ordered Ga0.5Al0.5P (P-4m2, no. 115) (+3.6% biaxial strain in the (110) plane, other dimensions held) was studied in DFT-PBEsol (remark: doubtful), where its mean in-plane stress (negative in compression) equals 6.017 GPa. Within DFT-r2SCAN, Bi2Se (P-3m1, no. 164) (+1% biaxial strain in the (10-10) plane) is found to have a mean in-plane stress (negative in compression) of 0.555 GPa. GaN (-2.25% biaxial strain in the (0001) plane) was studied in DFT-PBEsol (remark: doubtful), where its mean in-plane stress (negative in compression) equals -10.36 GPa.